We ran DFT-PBEsol on MgHf3N in R-3m and found that its unit cell volume (hexagonal axes) is 258.9 Å³, its number of formula units Z is 3 and its volume per atom is 17.26 Å³.